rhombohedral ordered ScP0.5As0.5 [R-3m]
functional: r²SCAN
frequency of the lowest Γ-point optical mode (negative values denote imaginary frequencies): 189.6 cm^-1
linear CTE α_avg (300 K): 9.612 ppm/°C
linear thermal expansivity normal to the c-axis at 300 K: 9.723 ppm/°C
linear thermal expansion coefficient parallel to the c axis at 300 K: 9.391 ppm/°C
macroscopic Grüneisen parameter at 300 K: 1.456
Cp (300 K): 46.06 J/(mol K)

tetragonal BiNiNO [P4/nmm], at 12 GPa
functional: PBEsol+DMFT
Sommerfeld coefficient: 2.268 mJ/(mol K²)

rhombohedral NiLaSi2 [R-3m]
functional: PBEsol+DMFT
Sommerfeld coefficient: 3.640 mJ/(mol K²)

tetragonal Cu3SrSi [P4/nmm]
functional: r²SCAN
energy above the convex hull: 57 meV atom⁻¹
E_coh: 3.83 eV atom⁻¹
total DOS at the Fermi energy: 0.49 per eV per atom
unenhanced Sommerfeld coefficient γ: 5.80 mJ/(mol K²)
ρ: 5.81 g/cm³

cubic Co2SiO4 [Fd-3m]
functional: r²SCAN+U
molar heat capacity at constant volume at 50 K: 9.8 J/(mol K)
molar heat capacity at constant volume at 100 K: 41.3 J/(mol K)
molar heat capacity at constant volume at 200 K: 93.8 J/(mol K)
molar heat capacity at constant volume at 298 K: 123.2 J/(mol K)
molar heat capacity at constant volume at 600 K: 157.5 J/(mol K)
molar heat capacity at constant volume at 1000 K: 168.0 J/(mol K)
lab value: Co2SiO4 (olivine, Pnma): heat capacity 133.4 J/(mol K) (298 K)

tetragonal Sn4PdNi [P4/mmm]
functional: r²SCAN
energy above the convex hull: 14 meV atom⁻¹
E_coh: 3.86 eV atom⁻¹
total DOS at the Fermi energy: 0.37 per eV per atom
unenhanced Sommerfeld coefficient γ: 5.16 mJ/(mol K²)
ρ: 8.28 g/cm³
formation enthalpy with spin-orbit coupling: -0.220 eV atom⁻¹

orthorhombic AuWNb2 [Cmmm]
functional: r²SCAN
energy above the convex hull: 54 meV atom⁻¹
E_coh: 6.15 eV atom⁻¹
total DOS at the Fermi energy: 0.59 per eV per atom
unenhanced Sommerfeld coefficient γ: 5.60 mJ/(mol K²)
ρ: 13.75 g/cm³
formation enthalpy with spin-orbit coupling: -0.103 eV atom⁻¹

cubic Fr2AgCmCl6 [Fm-3m]
functional: r²SCAN+rVV10
isochoric heat capacity (50 K): 1.76 k_B per atom
isochoric heat capacity (100 K): 2.42 k_B per atom
isochoric heat capacity (200 K): 2.80 k_B per atom
isochoric heat capacity (298 K): 2.91 k_B per atom
isochoric heat capacity (600 K): 2.97 k_B per atom
isochoric heat capacity (1000 K): 2.99 k_B per atom